Simulation summary

Calculations on LiAuF4 (P42/m) with r²SCAN yield a cell volume V of 174.0 Å³, a number of atoms in the cell of 12 and a volume per atom of 14.50 Å³.